First-principles data

crystal, space group, system, method, result
cubic double perovskite barium zinc tungstate, -, (110) plane strained biaxially by +1.2%, HSE06, lowest zone-center optical phonon frequency (negative if imaginary) 104.3 1/cm
tetragonal BiMg2Pt, "P4/mmm, no. 123", -, r2SCAN, "ω_p 7.57 eV; rms band velocity at the Fermi level 11.2 ×10⁵ m/s; bulk resistivity × electron mean free path 10.5 ×10⁻¹⁶ Ω m²; ħω_p,min 6.56 eV; largest intraband plasma frequency 8.02 eV; resistivity–mean free path product along the best axis 9.58 ×10⁻¹⁶ Ω m²"
orthorhombic In3La3Mg2, "Immm, no. 71", -, r2SCAN, bulk resistivity times mean free path along the axis where the product is largest 50.1 ×10⁻¹⁶ Ω m²
tetragonal Cu2PbTh2, "P4/mbm, no. 127", -, r2SCAN, shear modulus of elasticity 28 GPa; Young's modulus (Y) 76 GPa
triclinic Co3F4O2, "P-1, no. 2", -, r²SCAN+U, enthalpy of formation -1.82 eV atom⁻¹
rhombohedral CaGe8Mg3, "R-3m, no. 166", -, MACE-MPA-0 (machine-learned potential), lowest zone-center optical phonon frequency (negative if imaginary) 66.83 1/cm
hexagonal In3Mg6Sr2, "P-62m, no. 189", -, r2SCAN, indium 5s occupation number per atom 1.7; occupied In 5s band center relative to the Fermi level -5.41 eV; indium 5p occupation number per atom 3.5; occupied In 5p band center relative to the Fermi level -1.54 eV
orthorhombic CuZr3, "Imm2, no. 44", -, r2SCAN, unscreened plasma energy of the conduction electrons 3.34 eV; lowest bare plasma energy over all polarisations 2.75 eV; lowest plasmon energy 14.90 eV; localised surface plasmon Q factor (−ε_1/ε_2) for 633 nm light 0.15; solar-weighted absorptance of an optically thick sample 38 %; luminous transmittance of a 10 nm thick film 21 %